DFT results

According to r²SCAN+U+rVV10, V<sub>2</sub>NiS<sub>4</sub> (P-3m1) has an E<sub>exf</sub> per unit area of 23.4 meV/Å^2 and an exfoliation energy without dispersion correction of 4.21 meV/Å^2.
According to GGA-PBEsol, GaIn<sub>5</sub>As<sub>2</sub>Sb<sub>4</sub> (P3m1) has a theoretical electronic band gap of 0.0 eV.
At the r²SCAN+rVV10 level, ZnGa2O2 (P21/m) shows a theoretical electronic band gap of 0.0 eV.
At the HSE level, Zn<sub>3</sub>Cd<sub>2</sub>S<sub>3</sub>Se<sub>2</sub> (R3m) shows a unit-cell parameter a of 4.016 Å, a lattice constant c of 50.13 Å, a ρ of 4.803 g/cm^3 and an average nearest-neighbor distance of 2.436 Å.
According to r²SCAN, AcCrO4F (C2/m) has an electron effective mass m* of 2.70 mₑ.
At the r²SCAN level, Pd7CuAs2 (I4/mmm) shows an abs(C<sub>Q</sub>) for As of 11.4 MHz and a highest ν<sub>NQR</sub>(As) of 5.71 MHz.
According to r²SCAN+rVV10 with HSE06 band edges, interstitial Se in HgZn3Se4 (Pmn21) has a trap level E<sub>t</sub> − E<sub>v</sub> (+1/0) of 0.35 eV and a trap depth E<sub>c</sub> − E<sub>t</sub> (+1/0) of 1.34 eV.
According to r²SCAN+rVV10, the P6<sub>3</sub>/mmc Zn(0001)/Fm-3m HgPo(100) interface has an interface separation energy of 0.793 J/m2, a minimum interfacial distance of 3.02 Å and a work function difference (Zn minus HgPo) of -0.896 eV.
At the r²SCAN+U level, NiFe<sub>3</sub>Cr<sub>2</sub>P<sub>6</sub>O<sub>24</sub> (P1) shows a heat of formation of -2.2 eV/atom.
At the r²SCAN+U level, FeAg<sub>2</sub>SbO<sub>6</sub> (P2<sub>1</sub>/c) shows a spacing between the uppermost valence band and the next one of like spin of 0.00 eV.
At the r²SCAN level, chalcopyrite zinc silicon diarsenide shows a ρ of 4.71 g/cm^3, a decomposition energy (negative if stable) of -106 meV/atom and an E<sub>coh</sub> of 3.25 eV/atom. As measured, it has a density of 4.69 g/cm³ (298 K, pycnometry).
At the r²SCAN level, LuCu4Al (Cmmm) shows a Lu-site V<sub>zz</sub> of 12.3 ×10²¹ V/m², a (V<sub>xx</sub> − V<sub>yy</sub>)/V<sub>zz</sub> at the Lu site of 0.18, an abs(C<sub>Q</sub>) for Lu of 1035 MHz, a highest ν<sub>NQR</sub>(Lu) of 221 MHz, an Al-site V<sub>zz</sub> of 1.23 ×10²¹ V/m² and a (V<sub>xx</sub> − V<sub>yy</sub>)/V<sub>zz</sub> at the Al site of 0.35.
According to r²SCAN+rVV10, BiAg<sub>2</sub>SbTe<sub>4</sub> (P2/m) has an average QTAIM atomic volume of Ag of 20.9 Å^3, an average QTAIM atomic volume of Bi of 26.5 Å^3, an average QTAIM atomic volume of Sb of 25.8 Å^3 and an average QTAIM atomic volume of Te of 33.4 Å^3.
According to r²SCAN+U, vanadyl difluoride (P1) has a hull distance of 33 meV/atom and a ρ of 3.49 g/cm^3. As measured, VOF2 (phase not stated) has a density of 3.396 g/cm³ (293 K, pycnometry).
At the r²SCAN level, AuTiB (Cmcm) shows a heat of formation of -0.7 eV/atom.
According to r²SCAN+rVV10 shifted to the HSE06 gap, C<sub>25</sub>H<sub>32</sub>F<sub>6</sub>NO<sub>2</sub>PRu (P1) has a static refractive index n(0) of 1.73, a high-frequency dielectric constant ε<sub>∞</sub> of 2.99, a refractive index at 589 nm of 1.77, a birefringence in the long-wavelength limit of 0.073, a birefringence at 589 nm of 0.090 and an Abbe's number of 25.
According to r²SCAN, Zr<sub>3</sub>N (001) (Cmme) (top layer 3 Zr, then Zr<sub>3</sub>N<sub>2</sub>) has an outward relaxation of surface Zr atoms relative to the slab center of -0.12 Å.
According to r²SCAN, Cu<sub>3</sub>Zr<sub>2</sub>Mg (P-3m1) has a volume per atom of 17 A^3/atom.
At the GGA-PBEsol level, BiTaO<sub>5</sub> (P4/n) (remark: doubtful) shows a mean clamped-ion dielectric constant of 7.804 and a directionally averaged long-wavelength refractive index of 2.794.
At the r²SCAN level, RhHo (Pm-3m) shows a heat of formation of -1.0 eV/atom. Measurements on it find a formation enthalpy of -174 kJ/mol (298 K, high temperature calorimetry).
According to HSE, InKO<sub>2</sub> (R-3m) has a theoretical electronic band gap of 2.0 eV.
According to r²SCAN, Rb2TeF8 (Imm2) has a Bader partial charge averaged over Rb sites of 0.94 e, a Bader partial charge averaged over Te sites of 3.78 e and a Bader partial charge averaged over F sites of -0.71 e.
At the r²SCAN level, Ca<sub>4</sub>PNSe (Cmcm) shows a hull distance of 35 meV/atom, an E<sub>coh</sub> of 4.24 eV/atom and a ρ of 2.96 g/cm^3.
According to r²SCAN, BaSrPdAg (Amm2) has a plasma energy ħω_p of 3.5 eV, a square root of the mean-square Fermi velocity of 0.58 ×10⁶ m/s, a density of states at the Fermi level for both spins of 0.44 per eV per atom, an electron–phonon coupling constant λ of 0.19, a transport e-ph coupling strength (λ<sub>tr</sub>) of 0.20 and a λ<sub>tr</sub>-weighted median phonon energy of 7.9 meV.